Formula & Symmetry & Theory & Result \\
\hline
Na3Ag(CO3)2 & C2/m & r2SCAN meta-GGA & m*_h,b 0.63 mₑ; m_h* (∥ c) 6.9 mₑ \\
PbAsO2F & Cmcm & r2SCAN meta-GGA & m*_h,b 0.44 mₑ; m_h* (∥ c) 4.4 mₑ; a-axis hole mass m_h,a 5.3 mₑ \\